First-principles data

Q: What does r²SCAN give for the Mössbauer signal from 197Au nuclei in Ca-Pd-Au-Sn compound CaPdAuSn (F-43m)?
A: The Au quadrupole splitting is 0.00 mm/s.